DFT results

| Compound | Space group | System | Functional | Remark | Result | expt. |
|---|---|---|---|---|---|---|
| Pt5InGe | P4/mmm | - | DFT-r2SCAN | - | elastic constant (C11) 283 GPa; elastic constant (C12) 194 GPa; elastic constant (C13) 166 GPa; elastic constant (C33) 284 GPa; elastic constant (C44) 75.7 GPa; elastic constant (C66) 104 GPa | - |
| YScN2 | C2/m, No. 12 | neutral Y on the Sc site (site 2 of 2), calculated in a cell of 32 atoms | GW (G0W0 from HSE06) | - | calculated widest gap near the Fermi level 0.902 eV; calculated gap between filled and empty levels 0.902 eV | - |
| Sb4O6I | C2/m | - | r2SCAN+rVV10 | - | states at the Fermi level per eV per atom of its element (Sb 5s) 0.17; states at the Fermi level per eV per atom of its element (Sb 5p) 0.098; states at the Fermi level per eV per atom of its element (O 2p) 0.15; states at the Fermi level per eV per atom of its element (I 5p) 0.75 | - |
| Y2C electride | R-3m, No. 166 | +1.6% biaxial strain parallel to (0001), zero out-of-plane strain | DFT-HSE06 | - | calculated band gap 0.00 eV | unstrained Y2C (R-3m): band gap 0 eV (metallic, no gap) |
| PtNi3Cu2Al4(11-20) surface | P3m1, No. 156 | 4.0 Å thick layer | DFT-r2SCAN | - | density of states within about 0.2 eV of the Fermi level 0.562 states/eV per atom | - |
| Zn2GeF8 | C2/m, No. 12 | 300 K | DFT-r2SCAN | - | cubic forces at classical thermal displacements percent of harmonic 17; four phonon percent of heat carrying phonons scattering 18; tunnelling percent of conductivity 14 | - |
| Pt6InSn | P4/mmm | - | DFT-r2SCAN | - | shear modulus 73.3 GPa; Young's modulus 198 GPa; Poisson ratio 0.35; density 18 g/cm³; hydrostatic bulk modulus 222 GPa; universal anisotropy index 0.11 | - |
| amorphous 52.7In2O3-29SnO2-10.7WO3-7.6MgO (mol%) | - | - | r2SCAN+rVV10 | a learned potential made the glass | density 6.64 g/cm³ | - |
| CrAs2(010) surface | Cmc2_1, No. 36 | 11.3 Å thick layer | DFT (LDA) | doubtful: it includes the strain energy of another functional's geometry | surface energy 1.25 J/m2 | - |
| HfZr3N4Se2 | Cm, No. 8 | - | PET-OMat-S (machine-learned potential) | - | transverse speed of sound in a polycrystal 3.363 km/s; elastic Debye temperature 447.4 K | - |
| V2MoGe2 | P4/mbm, No. 127 | - | DFT-r2SCAN | - | formation energy -0.17 eV/atom | - |
| Sr3InP3 | Pnma, No. 62 | - | r2SCAN+rVV10 | - | elastic constant (C44) 35.2 GPa; elastic constant (C55) 30.5 GPa; elastic constant (C66) 28.7 GPa | - |